Computed values

MnGa5 in I4/mcm by PBEsol+DMFT -> largest lasting magnetic moment of any d shell in the paramagnetic regime 2.060 Bohr magnetons, largest instantaneous d-shell magnetic moment 2.663 Bohr magnetons
MnPd4Cu3Ni in Fmm2 by PBEsol+DMFT -> largest lasting magnetic moment of any d shell in the paramagnetic regime 3.885 Bohr magnetons, largest instantaneous d-shell magnetic moment 3.986 Bohr magnetons
Nb2VCu in Ama2, No. 40 by PBEsol+DMFT -> largest lasting magnetic moment of any d shell in the paramagnetic regime 0.729 Bohr magnetons, largest instantaneous d-shell magnetic moment 2.022 Bohr magnetons, m*/m_band 1.441
V2CoNi2Si4 in P3m1, No. 156 by PBEsol+DMFT -> largest lasting magnetic moment of any d shell in the paramagnetic regime 0.901 Bohr magnetons, largest instantaneous d-shell magnetic moment 2.117 Bohr magnetons, m*/m_band 1.650